First-principles data

1. Al3 Au1 Si2 Sr3 [P-62m, no. 189]: r2SCAN ΔEf -0.46 eV per atom
2. Cd1 Hg1 S1 Se1 [Cc, no. 9]: PBEsol ΔEf -0.40 eV per atom
3. Al3 Cd2 Ga1 Te8 [C2, no. 5]: PET-OMAD-S (machine-learned potential) ΔEf -0.38 eV per atom
4. Ga4 Rh5 V1 [Cmmm, no. 65]: r2SCAN ΔEf -0.66 eV per atom
5. Li2TeO4 (lithium tellurate) [P4122, no. 91]: r2SCAN ΔEf -1.68 eV per atom
6. Ce2 In8 Pt1 [P4/mmm, no. 123]: r2SCAN ΔEf -0.59 eV per atom
7. As1 Ra1 Rb1 [P63/mmc, no. 194]: r2SCAN ΔEf -0.86 eV per atom
8. Mn4 P4 Ti3 [Immm, no. 71]: r2SCAN ΔEf -0.89 eV per atom